Simulation summary

With PBEsol+DMFT, we obtain for FeCo3 (R-3m) an electronic heat capacity coefficient γ of 45.08 mJ/(mol K²).

With DFT (r2SCAN), we obtain for yttrium iridium silicide (YIr5Si2) (Immm) an energy above hull of 89 meV/atom, a cohesive energy of 6.88 eV/atom, a states at Fermi level of 0.70 per eV per atom, an unenhanced Sommerfeld coefficient of 13.20 mJ/(mol K²), a density of 14.59 g/cm³ and a formation energy with spin-orbit coupling of -0.732 eV/atom.

With r2SCAN+rVV10, we obtain for SbAs2Se6 (C2/c) an energy above hull of 111 meV/atom, a cohesive energy of 2.84 eV/atom, a states at Fermi level of 0.28 per eV per atom, an unenhanced Sommerfeld coefficient of 5.94 mJ/(mol K²), a density of 5.43 g/cm³ and a formation energy with spin-orbit coupling of -0.044 eV/atom.

Calculations on hafnium dioxide (HfO2) (Pmn21) with DFT (r2SCAN) yield a vibrational entropy (50 K) of 3.6 J/(mol K), a vibrational entropy (100 K) of 14.1 J/(mol K), a vibrational entropy (200 K) of 36.9 J/(mol K), a vibrational entropy (298 K) of 57.0 J/(mol K), a vibrational entropy (600 K) of 101.7 J/(mol K) and a vibrational entropy (1000 K) of 138.0 J/(mol K). Measurements on HfO2 (phase not stated) find a standard entropy of 59.3 J/(mol K) (298 K).

With r2SCAN+rVV10, we obtain for copper cadmium aluminum telluride (CuCdAlTe3) (Cm) an isochoric heat capacity (50 K) of 64.2 J/(mol K), an isochoric heat capacity (100 K) of 106.8 J/(mol K), an isochoric heat capacity (200 K) of 135.0 J/(mol K), an isochoric heat capacity (298 K) of 142.2 J/(mol K), an isochoric heat capacity (600 K) of 147.6 J/(mol K) and an isochoric heat capacity (1000 K) of 148.8 J/(mol K).

Calculations on lanthanum magnesium carbide (La3MgC4) (C2/m) with DFT (r2SCAN) yield an energy above hull of 116 meV/atom, a cohesive energy of 5.67 eV/atom, a states at Fermi level of 0.50 per eV per atom, an unenhanced Sommerfeld coefficient of 9.36 mJ/(mol K²) and a density of 5.68 g/cm³.

With DFT (r2SCAN), we obtain for Cu2HgSiSe2S2 (Fmm2) an isochoric heat capacity (50 K) of 67.2 J/(mol K), an isochoric heat capacity (100 K) of 120.0 J/(mol K), an isochoric heat capacity (200 K) of 166.4 J/(mol K), an isochoric heat capacity (298 K) of 182.4 J/(mol K), an isochoric heat capacity (600 K) of 195.2 J/(mol K) and an isochoric heat capacity (1000 K) of 197.6 J/(mol K).

With DFT (r2SCAN), we obtain for cobalt rhodium palladium arsenide (CoRhPd2As2) (P-4m2) an energy above hull of 25 meV/atom, a cohesive energy of 4.38 eV/atom, a states at Fermi level of 0.16 per eV per atom, an unenhanced Sommerfeld coefficient of 2.28 mJ/(mol K²) and a density of 9.92 g/cm³.